Calculations on the (100) surface of Pr2VO4(AsO4) (I-4m2) with the study of adsorption in HSE06 (starting from r2SCAN's structures) yield an OH adsorption energy (HSE06) of 2.27 eV.